Calculated properties

Calculations on Mg3Cd3Se2Te4 [P3m1] with HSE yield an E_f of -0.91 eV/atom. Calculations on the (100) surface of half-Heusler ScNiSb (terminated by a half layer of Ni, with ScSb beneath) with r²SCAN yield a Δz of surface Ni (positive away from the slab center) of -0.36 angstrom. With r2SCAN with HSE06 band edges, we obtain for a N_O center in orthorhombic yttrium oxide fluoride [Pnma, #62] a ZPL of the conduction-band-to-defect transition (initial charge state 0) of 4.28 eV, a reorganisation energy λ for electron capture by a centre of charge 0 of 1.34 eV, a mean energy of the phonons coupled to electron capture by a center of charge 0 of 52 meV, a lower bound on the Huang–Rhys factor S for electron capture in charge state 0 of 25.9, a configuration-coordinate crossing-point barrier for electron capture by the 0 charge state of 1.62 eV and an emission maximum assuming radiative electron capture by a center of charge 0 of 2.94 eV. With r²SCAN, we obtain for orthorhombic Zn3CrN4 [Pmn21, #31] (remark: signs depend on the cell's orientation) a SHG tensor component d33 of -45.0 pm/V, a SHG tensor component d32 of 30.6 pm/V and a SHG tensor component d31 of 17.6 pm/V. Calculations on SrFe2Ga5 [Immm] with PET-OMat-S (machine-learned potential) yield a bulk modulus B_0 of 52 GPa. With optB88-vdW, we obtain for rhombohedral TiPdPtTe3Se3 [R3, #146] (remark: doubtful: the cell and its end members may not have kept one structure) a ΔE_mix vs. R3 Ti2PdTe3Se3 and R3 PdPt2Te3Se3 of 38.98 meV/atom. With HSE, we obtain for orthorhombic TlGaOS [Pca21, #29] a calculated VBM–CBM gap of 1.98 eV. Calculations on orthorhombic CaIrSn2 [Cmcm, #63] with PBEsol+SOC yield an ω_p of 3.6 eV, an rms Fermi velocity √⟨v_F²⟩ of 0.52 ×10⁶ m/s, an ω_log of 13 meV, a coupling-weighted RMS phonon energy of 15 meV, an electron-phonon coupling constant λ times mean square phonon energy of 73 meV² and a phonon energy ħω where cumulative λ(ω) reaches λ/2 of 14 meV. With PET-MAD-S 1.6 (machine-learned potential), we obtain for Sc8CuRuRh2 [I4/mmm] a softest optical mode frequency at q = 0 (negative if unstable) of 56.46 cm^-1. Calculations on Ti3MoAl4 [C2/m] with PET-OMAD-S (machine-learned potential) (remark: without LO-TO splitting) yield a highest Γ-point phonon frequency of 356 cm^-1. With r²SCAN, we obtain for ZrCoIn5 [P4/mmm] a minimum Co–In interatomic distance of 2.66 angstrom, a nearest-neighbour spacing d(In–In) of 2.89 angstrom and a minimum Zr–In interatomic distance of 3.14 angstrom. With r²SCAN, we obtain for orthorhombic Na4Au2BiP [Amm2, #38] a phosphorus 3p occupation number per atom of 4.3 and a centroid of the occupied P 3p PDOS (E_VBM = 0) of -2.18 eV. Calculations on tetragonal zinc titanium nitride [I-42d, #122] with HSE yield a calculated VBM–CBM gap of 2.79 eV. With r²SCAN, we obtain for orthorhombic Zr6CrRu5 [Immm, #71] a chromium electric field gradient (V_zz) of 0.64 ×10²¹ V/m², an EFG asymmetry parameter η at the Cr site of 0.38, a magnitude of C_Q(Cr) of 2.31 MHz and a maximum chromium nuclear quadrupole resonance (NQR) frequency of 1.18 MHz. Calculations on triclinic C11H16BrClNOPt [P-1, #2] with r2SCAN+rVV10 yield a m*_DOS (electrons) of 4.8 m₀, a conduction band effective density of states N_c at 300 K of 2.6e+20 cm^-3, an energy difference between the first and second conduction bands of 0.08 eV, a density-of-states mass m_d* for holes of 13 m₀, a valence-band effective DOS at 300 K of 1.1e+21 cm^-3 and an energy spacing of the two uppermost valence bands of 0.11 eV. Calculations on monoclinic Pd4Ag3Sn2 [C2/m, #12] with vdW-DF-cx yield a mean density of states in a window of roughly ±0.2 eV centred on E_F of 0.297 states/eV per atom. Calculations on C12H8CaN2O6 [P21/c] with r2SCAN+rVV10 yield a C46 of 6.5 GPa. With r²SCAN, we obtain for orthorhombic HfZr2As3 [Immm, #71] an E_f of -1.20 eV/atom. With r²SCAN, we obtain for orthorhombic Sc4ZrP5 [Immm, #71] a bulk modulus B_0 of 111 GPa. With r²SCAN, we obtain for tetragonal Sr2LaPd2 [P4/mbm, #127] an average Bader charge of Sr of 1.21 e, an average Bader charge of La of 0.67 e and an average Bader charge of Pd of -1.55 e. With r2SCAN shifted to the HSE06 gap, we obtain for hexagonal lithium strontium orthophosphate [P61, #169] a direct optical absorption onset E_onset at 1 μm⁻¹ of 7.94 eV, a calculated absorption edge offset above E_g of 0.88 eV, a direct optical absorption onset E_onset at 10 μm⁻¹ of 8.56 eV, an α at 589 nm (direct transitions only) of 0.00 per μm and an ideal solar cell efficiency η (thickness L = 0.5 μm, direct absorption) of 0.0 %. Calculations on a S_Cd center in orthorhombic Cd3TeS2 [Fdd2, #43] (16b position, fractional coordinates 0.02, 0.08, 0.51, optimal growth conditions for forming the defect) with r2SCAN+rVV10 with HSE06 band edges (remark: further charges may be stable) yield a defect formation energy ΔH_D,q (q = +2, E_F = E_V) of 2.08 eV, a defect formation energy ΔH_D,q (q = +1, E_F = E_V) of 2.20 eV, a defect formation energy ΔH_D,q (q = 0, E_F = E_V) of 2.42 eV, a defect formation energy ΔH_D,q (q = -1, E_F = E_V) of 3.63 eV and a defect formation energy ΔH_D,q (q = -2, E_F = E_V) of 5.15 eV. Calculations on triclinic C9H11CdCl2NO6 [P-1, #2] with r2SCAN+rVV10 yield an E_f of -0.60 eV/atom. Calculations on TiW3 [Fm-3m] with r²SCAN yield an unscreened plasma energy of the conduction electrons of 7.43 eV, a lowest plasmon energy ħω_pl of 15.49 eV, a percentage of solar radiation absorbed by an opaque slab of 36 %, a daylight transmittance of a 10 nm film of 20 % and an average interband contribution to Im(ε) in the 800–2500 nm range of 27.